First-principles data

formula; symmetry; system; method; Seebeck coefficient α for a doping density of 1e+18/cm³ at 300 K [uV/K]; Seebeck coefficient α for a doping density of 1e+19/cm³ at 300 K [uV/K]; Seebeck coefficient α for a doping density of 1e+20/cm³ at 300 K [uV/K]; Seebeck coefficient α for a doping density of 1e+21/cm³ at 300 K [uV/K]
Ti2NiRuSb2; I-42d, No. 122; electrons; HSE06 + spin-orbit coupling; -535; -339; -158; -47
Sr2Ca2As2O; I4/mmm, No. 139; holes; HSE06 + spin-orbit coupling; 490; 294; 118; 38